Simulation summary

We ran optB86b-vdW on mullite-type Bi₂Fe₄O₉ (remark: in its own antiferromagnetic order) and found that its total spin moment is 0.00 μB/formula unit.
We ran r2SCAN+U on CaFe2O4 in Pnma and found that its total spin moment is 0.00 μB/formula unit.
When Bi2TeI in R-3m is calculated with r2SCAN+rVV10, the magnetic moment is 0.00 μB per formula unit.
When K₂Zn₃Nb₂S₉ in P1 is calculated with r²SCAN, the magnetic moment is 0.00 μB per formula unit.
When Pb₂MnO₄ in P4̄2₁c is calculated with MS2 (remark: in its own antiferromagnetic order), the net magnetic moment is 0.00 μB per formula unit.
When GaAlO₃ in R3c is calculated with HSE06, the magnetic moment is 0.00 μB per formula unit.
When Li₂BaGeO₄ in P3₁21 is calculated with r²SCAN, the total spin moment is 0.00 μB per formula unit.
When Sr₄SiAs₄ in I4̄2m is calculated with r2SCAN+rVV10, the total magnetization is 0.00 μB per formula unit.